First-principles data

Crystal & Symmetry & Method & Absorption cross section per unit volume of a small sphere in water from 400 to 700 nm [μm²/μm³] & Absorption cross section per unit volume of a small sphere in water from 700 to 1350 nm [μm²/μm³] \\
\hline
Y$_6$InTe$_5$ & C2/m, #12 & r2SCAN+rVV10 & 21 & 13 \\
La3Co2B2N3 & I4/mmm & r²SCAN & 17 & 5.1 \\
Te$_2$Se & P$\bar{3}$m1, #164 & r2SCAN+rVV10 & 2.5 & 0.54 \\
Co$_4$BP$_3$ & Pm, #6 & r²SCAN & 11 & 3.1 \\
Hg·NH$_3$ & Aem2, #39 & r2SCAN+rVV10 & 9.0 & 3.4 \\
VCrSi$_4$ & C2/m, #12 & r²SCAN & 5.2 & 4.1 \\
Zr2Ni6Ge & P-3m1 & r²SCAN & 14 & 4.0 \\
Au2MnAl & P4/mmm & r²SCAN & 14 & 4.5 \\
Mg$_5$AgAu$_2$In$_2$ & P4/mbm, #127 & r²SCAN & 8.4 & 1.4 \\
YIr$_2$Si$_4$ & Pnma, #62 & r²SCAN & 9.7 & 7.0 \\
Pd$_2$AuSe$_3$ & P$\bar{3}$m1, #164 & r²SCAN & 14 & 4.1 \\
ZrIr$_2$Si$_2$ & I4/mmm, #139 & r²SCAN & 17 & 5.4 \\
Y$_4$PdSn$_3$ & Pmm2, #25 & r²SCAN & 18 & 7.1 \\
Ti$_3$TaIr$_2$ & P4/mmm, #123 & r²SCAN & 12 & 4.4 \\
Sc2ZrGa4 & I4/mmm & r²SCAN & 13 & 7.0 \\
Rh$_2$In$_2$Ga & P4/mbm, #127 & r²SCAN & 17 & 8.1 \\
Mg$_5$Ga$_4$Sn & P4/mmm, #123 & r²SCAN & 9.2 & 1.9 \\
Gd$_2$AgHg & Fm$\bar{3}$m, #225 & r²SCAN & 23 & 7.7 \\
UNb$_2$O$_7$ & Cmcm, #63 & r2SCAN+U & 2.0 & 1.8 \\
La2YSb3 & P-3m1 & r2SCAN+rVV10 & 12 & 4.8 \\
Hf$_3$Au$_4$Al$_2$ & C2/m, #12 & r²SCAN & 15 & 5.0 \\
Sr$_2$CoAuN & P4/mmm, #123 & r²SCAN & 23 & 12 \\
Ba5Au2O2 & C2/m & r2SCAN+rVV10 & 31 & 13 \\
Ba$_2$Pt$_6$GaGe & R$\bar{3}$m, #166 & r²SCAN & 16 & 5.7 \\
Sc$_4$Ga$_5$Al & P4/m, #83 & r²SCAN & 14 & 5.6 \\
Pd$_8$Si$_2$S & C2/m, #12 & r²SCAN & 18 & 6.3 \\
Y$_2$NiP$_2$ & P6$_3$/mmc, #194 & r²SCAN & 15 & 6.4 \\
Sc$_2$ZrRh & Imm2, #44 & r²SCAN & 18 & 5.6 \\
Ti$_2$RuZn & P4/mmm, #123 & r²SCAN & 11 & 3.6 \\
Mo$_2$Rh$_3$Pt$_3$ & Pm, #6 & r²SCAN & 6.1 & 2.8 \\
ScMoCr$_4$ & F$\bar{4}$3m, #216 & r²SCAN & 7.8 & 2.1 \\
TiCu$_5$Zn$_2$ & I4/mmm, #139 & r²SCAN & 10 & 5.6 \\